Simulation summary

Crystal & Symmetry & Theory & Result & lab value \\
\hline
Rb2ThTeO6 & Fm-3m & r²SCAN shifted to the HSE06 gap & long-wavelength limit of the optical refractive index n∞ 1.88; optical dielectric constant 3.53; refractive index at a wavelength of 589 nm 1.91; Abbe no. 45; E_onset (direct absorption, α = 1/μm) 5.46 eV; calculated energy difference ΔE (absorption onset minus band gap) 0.64 eV & - \\
Li2BeBr4 & I-42m & r²SCAN+rVV10 shifted to the HSE06 gap & long-wavelength limit of the optical refractive index n∞ 1.72; optical dielectric constant 2.96; refractive index at a wavelength of 589 nm 1.75; long-wavelength birefringence 0.015; Δn at 589 nm 0.015; Abbe no. 41 & - \\
KLiTcF6 & P-31c & r²SCAN shifted to the HSE06 gap & long-wavelength limit of the optical refractive index n∞ 1.47; optical dielectric constant 2.17; refractive index at a wavelength of 589 nm 1.49; long-wavelength birefringence 0.014; Δn at 589 nm 0.014; Abbe no. 60 & - \\
C12H16O4 & P-1 & r²SCAN+rVV10 shifted to the HSE06 gap & long-wavelength limit of the optical refractive index n∞ 1.67; optical dielectric constant 2.78; refractive index at a wavelength of 589 nm 1.70; long-wavelength birefringence 0.280; Δn at 589 nm 0.316; Abbe no. 33 & - \\
KPbAsF6 & P3 & r²SCAN shifted to the HSE06 gap + spin-orbit coupling & long-wavelength limit of the optical refractive index n∞ 1.67; optical dielectric constant 2.79; refractive index at a wavelength of 589 nm 1.69; long-wavelength birefringence 0.039; Δn at 589 nm 0.043; Abbe no. 41 & - \\
Ac4SeS5 & Immm & r²SCAN+rVV10 shifted to the HSE06 gap & long-wavelength limit of the optical refractive index n∞ 2.29; optical dielectric constant 5.25; refractive index at a wavelength of 589 nm 2.41; long-wavelength birefringence 0.032; Δn at 589 nm 0.048; E_onset (direct absorption, α = 1/μm) 2.81 eV & - \\
U3O8 & Cmmm & r²SCAN+U shifted to the HSE06 gap & long-wavelength limit of the optical refractive index n∞ 2.22; optical dielectric constant 4.92; refractive index at a wavelength of 589 nm 2.31; long-wavelength birefringence 0.172; Δn at 589 nm 0.200; E_onset (direct absorption, α = 1/μm) 2.76 eV & - \\
Lu4Hf3O12 & P-1 & r²SCAN shifted to the HSE06 gap & long-wavelength limit of the optical refractive index n∞ 1.99; optical dielectric constant 3.98; refractive index at a wavelength of 589 nm 2.02; long-wavelength birefringence 0.032; Δn at 589 nm 0.034; Abbe no. 51 & - \\
Fr2Tl3F5 & C2/m & r²SCAN shifted to the HSE06 gap & long-wavelength limit of the optical refractive index n∞ 1.84; optical dielectric constant 3.39; refractive index at a wavelength of 589 nm 1.90; long-wavelength birefringence 0.025; Δn at 589 nm 0.043; Abbe no. 20 & - \\
Na4ErY3Se8 & R-3m & r²SCAN+rVV10 shifted to the HSE06 gap & long-wavelength limit of the optical refractive index n∞ 2.35; optical dielectric constant 5.54; refractive index at a wavelength of 589 nm 2.51; long-wavelength birefringence 0.122; Δn at 589 nm 0.165; E_onset (direct absorption, α = 1/μm) 3.63 eV & - \\
C4H6Mn2O6 & P21/c & r²SCAN+U+rVV10 shifted to the HSE06 gap & long-wavelength limit of the optical refractive index n∞ 1.67; optical dielectric constant 2.78; refractive index at a wavelength of 589 nm 1.69; long-wavelength birefringence 0.129; Δn at 589 nm 0.138; Abbe no. 43 & - \\
Ga4SnTe7 & Pmn21 & r²SCAN+rVV10 shifted to the HSE06 gap & long-wavelength limit of the optical refractive index n∞ 3.05; optical dielectric constant 9.32; refractive index at a wavelength of 589 nm 3.87; long-wavelength birefringence 0.057; Δn at 589 nm 0.314; E_onset (direct absorption, α = 1/μm) 1.80 eV & - \\
Hf3Ni4Bi4 & I-42m & r²SCAN shifted to the HSE06 gap & long-wavelength limit of the optical refractive index n∞ 4.45; optical dielectric constant 19.8; refractive index at a wavelength of 589 nm 5.34; long-wavelength birefringence 0.064; Δn at 589 nm 0.479; E_onset (direct absorption, α = 1/μm) 1.23 eV & - \\
NaNiScF6 & P-31c & r²SCAN+U shifted to the HSE06 gap & long-wavelength limit of the optical refractive index n∞ 1.47; optical dielectric constant 2.15; refractive index at a wavelength of 589 nm 1.47; long-wavelength birefringence 0.039; Δn at 589 nm 0.040; Abbe no. 73 & - \\
ZnCoPu2O8 & Cmmm & r²SCAN+U shifted to the HSE06 gap & long-wavelength limit of the optical refractive index n∞ 2.69; optical dielectric constant 7.22; long-wavelength birefringence 0.929; Δn at 589 nm 0.898; E_onset (direct absorption, α = 1/μm) 1.99 eV; calculated energy difference ΔE (absorption onset minus band gap) 0.10 eV & - \\
CaPtO3 & P6322 & r²SCAN shifted to the HSE06 gap & long-wavelength limit of the optical refractive index n∞ 2.15; optical dielectric constant 4.61; refractive index at a wavelength of 589 nm 2.21; long-wavelength birefringence 0.285; Δn at 589 nm 0.311; Abbe no. 24 & - \\
AgHgBr2Cl & P21/m & r²SCAN+rVV10 shifted to the HSE06 gap & long-wavelength limit of the optical refractive index n∞ 2.14; optical dielectric constant 4.56; refractive index at a wavelength of 589 nm 2.31; long-wavelength birefringence 0.389; Δn at 589 nm 0.612; E_onset (direct absorption, α = 1/μm) 1.91 eV & - \\
CeAuBr6 & C2/m & r²SCAN+rVV10 shifted to the HSE06 gap & long-wavelength limit of the optical refractive index n∞ 2.48; optical dielectric constant 6.14; refractive index at a wavelength of 589 nm 2.29; long-wavelength birefringence 0.726; Δn at 589 nm 0.491; E_onset (direct absorption, α = 1/μm) 1.17 eV & - \\
Na2TiS3 & C2/m & r²SCAN shifted to the HSE06 gap & long-wavelength limit of the optical refractive index n∞ 2.65; optical dielectric constant 7.00; refractive index at a wavelength of 589 nm 3.25; long-wavelength birefringence 0.273; Δn at 589 nm 0.662; E_onset (direct absorption, α = 1/μm) 2.31 eV & - \\
Rb3La2NpS6 & C2/m & r²SCAN+rVV10 shifted to the HSE06 gap & long-wavelength limit of the optical refractive index n∞ 2.18; optical dielectric constant 4.73; refractive index at a wavelength of 589 nm 2.41; long-wavelength birefringence 0.182; Δn at 589 nm 0.396; E_onset (direct absorption, α = 1/μm) 2.18 eV & - \\
NaPbBr2Cl & Cmcm & r²SCAN+rVV10 shifted to the HSE06 gap & long-wavelength limit of the optical refractive index n∞ 2.06; optical dielectric constant 4.26; refractive index at a wavelength of 589 nm 2.14; long-wavelength birefringence 0.106; Δn at 589 nm 0.132; Abbe no. 20 & - \\
Rb2AuI & R-3m & r²SCAN+rVV10 shifted to the HSE06 gap & long-wavelength limit of the optical refractive index n∞ 1.90; optical dielectric constant 3.61; refractive index at a wavelength of 589 nm 2.00; long-wavelength birefringence 0.005; Δn at 589 nm 0.016; Abbe no. 11 & - \\
Sr2MgMoO6 & I4/m & r²SCAN shifted to the HSE06 gap & long-wavelength limit of the optical refractive index n∞ 2.16; optical dielectric constant 4.67; refractive index at a wavelength of 589 nm 2.25; long-wavelength birefringence 0.003; Δn at 589 nm 0.003; Abbe no. 16 & - \\
alpha-GaF3 & - & r²SCAN shifted to the HSE06 gap & long-wavelength limit of the optical refractive index n∞ 1.46; optical dielectric constant 2.12; refractive index at a wavelength of 589 nm 1.46; long-wavelength birefringence 0.000; Δn at 589 nm 0.001; Abbe no. 100 & refractive index = 1.457 (at 589 nm, only one index listed) \\